DFT results

1. Dy1 O6 Sb1 Ti1 (No. 149): DFT (r2SCAN) (remark: 4f moments left out) net magnetic moment 0.00 μB/formula unit
2. B1 Cu1 Se2 (No. 14): HSE06+D3 net magnetic moment 0.00 μB/formula unit
3. nickel monoselenide (No. 29): DFT (r2SCAN) net magnetic moment 0.00 μB/formula unit
4. F4 Nb1 O1 Tl1 (No. 57): r²SCAN+rVV10 net magnetic moment 0.00 μB/formula unit